Simulation summary

Task: estimate the DFT-r2SCAN result for SrTi2H6 (P-1) (remark: the magnetic order is undecided).
Answer: total spin moment 0.05 μB per formula unit

Task: estimate the r²SCAN+U result for CaAg2CrF8 (P2/m).
Answer: net moment per formula unit 2.00 μB

Task: estimate the DFT-r2SCAN result for tetragonal ZnAc2O2Br4 (P-4m2, No. 115).
Answer: magnetic moment 0.00 μB per formula unit

Task: estimate the DFT-HSE06 result for monoclinic Ba2Sb2O5 (P21/m, No. 11).
Answer: total spin moment per formula unit 0.00 μB